First-principles data

At the r2SCAN meta-GGA level, tetragonal La$_{5}$AgAu$_{4}$ [P4/mmm] shows an energy above hull of 51 meV/atom, a cohesive energy of 4.35 eV/atom, a states at Fermi level of 0.78 per eV per atom, an unenhanced Sommerfeld coefficient of 18.3 mJ/(mol K²), a density of 9.76 g/cm³ and a formation energy with spin-orbit coupling of -0.739 eV/atom.
At the r2SCAN+rVV10 level, monoclinic Na$_{2}$InNpSe$_{4}$ [P2/m] shows an energy above hull of 37 meV/atom, a cohesive energy of 3.92 eV/atom, a states at Fermi level of 0.14 per eV per atom, an unenhanced Sommerfeld coefficient of 2.56 mJ/(mol K²), a density of 5.86 g/cm³ and a formation energy with spin-orbit coupling of -1.313 eV/atom.